{"compound": "KLi2AsS4", "space_group": "I-42m", "method": "DFT (r2SCAN)", "hole effective mass mh* in the (001) plane [m₀]": 2.5, "c-axis hole effective mass [m₀]": 2.1}
{"compound": "K4 O3 Zn1", "space_group": "P1̄", "method": "hybrid DFT (HSE06)", "computed Eg [eV]": 3.24}